DFT results

We ran r2SCAN on ScGe3N5 (P21) and found that its density is 4.71 g/cm³, its energy above competing phases is 130 meV/atom and its cohesive energy is 4.88 eV/atom.
When PbSb4Te4 (No. 164) is calculated with r2SCAN, the density is 6.63 g/cm³, the cohesive energy is 2.62 eV/atom and the states at Fermi level is 0.019 per eV per atom.
We ran r2SCAN on Y2GaSbO7 (No. 74) and found that its density is 6.04 g/cm³, its energy above competing phases is 2 meV/atom and its cohesive energy is 5.87 eV/atom.
When PtCd15Ge8Si8P32 (No. 81) is calculated with r²SCANh, the density is 4.43 g/cm³.
We ran r²SCAN+U+rVV10 on MnI2F2 (No. 65) and found that its density is 5.20 g/cm³.
When Ti3NbC4 (R-3m) is calculated with r2SCAN, the density is 5.66 g/cm³, the energy above competing phases is 13 meV/atom, the cohesive energy is 7.28 eV/atom and the states at Fermi level is 0.24 per eV per atom.
We ran r2SCAN on MgFe2O4 (No. 63) and found that its density is 4.91 g/cm³, its energy above competing phases is 114 meV/atom and its cohesive energy is 5.17 eV/atom. In experiments on MgFe2O4 (spinel, Fd-3m), the density is 4.52 g/cm³ (given as specific gravity).
When amorphous Si29Ge21Se39Te11 is calculated with r²SCAN+rVV10 (remark: a learned potential made the glass), the density is 3.988 g/cm³, the Young's modulus is 29.429 GPa, the mean coordination is 2.973, the mean bond length is 2.414 Å and the formation energy is -0.154 eV/atom.
We ran r2SCAN on CsNb(PO4)2 (No. 12) and found that its density is 3.40 g/cm³, its energy above competing phases is -23 meV/atom and its cohesive energy is 5.67 eV/atom.
We ran r2SCAN on Ta2Nb2Pd (No. 139) and found that its density is 12.44 g/cm³, its energy above competing phases is 95 meV/atom, its cohesive energy is 6.62 eV/atom and its states at Fermi level is 1.07 per eV per atom.
When PbCuF6 (No. 2) is calculated with r²SCAN+U, the density is 5.84 g/cm³ and the energy above competing phases is -15 meV/atom.
When amorphous In0.47Sn0.3Zr0.23O1.765 is calculated with r²SCAN+rVV10 (remark: a learned potential made the glass), the density is 6.53 g/cm³.
We ran r²SCAN+rVV10 on Mg4In3Bi4 (No. 71) and found that its density is 6.91 g/cm³.
When CuSbTe (No. 109) is calculated with r2SCAN, the density is 6.08 g/cm³, the cohesive energy is 2.88 eV/atom and the states at Fermi level is 0.246 per eV per atom.
We ran r2SCAN on wurtzite AlSb (P63mc) and found that its density is 4.191 g/cm³, its mean distance to the nearest neighbour is 2.672 Å, its lattice constant a is 4.355 Å, its lattice constant c is 7.177 Å and its mean distance from the Al site to its 4 nearest neighbours is 2.675 Å. As measured, AlSb (F-43m) has a density of 4.28 g/cm³.
When InAl2F9 (No. 150) is calculated with r2SCAN, the density is 3.85 g/cm³, the energy above competing phases is 28 meV/atom and the cohesive energy is 4.94 eV/atom.
When Cs7Li4TlTa4O16 (No. 1) is calculated with r²SCANh, the density is 5.50 g/cm³ and the energy above competing phases is 27 meV/atom.
When ordered Zr0.5Ti0.5N (No. 166) is calculated with r²SCAN+rVV10, the density is 6.47 g/cm³, the energy above competing phases is 60 meV/atom, the cohesive energy is 7.09 eV/atom and the states at Fermi level is 0.39 per eV per atom.
When Cs3Cu2VWTe8 (P-1) (no spin) is calculated with r²SCAN+rVV10, the density is 5.63 g/cm³ and the cohesive energy is 3.48 eV/atom.
We ran r2SCAN on TiTaTc2 (No. 225) and found that its density is 11.47 g/cm³, its energy above competing phases is -15 meV/atom, its cohesive energy is 6.88 eV/atom and its states at Fermi level is 0.74 per eV per atom.
We ran r²SCAN+rVV10 on ordered Ba0.5Sr0.5Bi3 (No. 123) and found that its density is 9.42 g/cm³, its energy above competing phases is 45 meV/atom, its cohesive energy is 2.95 eV/atom and its states at Fermi level is 0.48 per eV per atom.
We ran r²SCAN+rVV10 on Ba3(O2)7 (No. 12) and found that its density is 4.15 g/cm³, its energy above competing phases is 40 meV/atom, its cohesive energy is 3.88 eV/atom and its states at Fermi level is 0.19 per eV per atom.
When amorphous Al0.61Hf0.39O1.695 is calculated with r²SCAN+rVV10 (remark: a learned potential made the glass), the density is 6.095 g/cm³, the Young's modulus is 157.567 GPa, the mean coordination of the cations is 5.282, the mean bond length is 1.946 Å and the formation energy is -3.431 eV/atom.
When Ce3Ga (No. 221) is calculated with r2SCAN, the density is 7.84 g/cm³.